Compound  Space group  Case  Method  Lowest zone-center optical phonon frequency (negative if imaginary) [cm⁻¹]
Sc6Sb2PS3  C2/m, no. 12  -  r2SCAN  97.32
MnCoNi4  Pmm2  at 20 GPa  PET-OMat-S (machine-learned potential)  126.0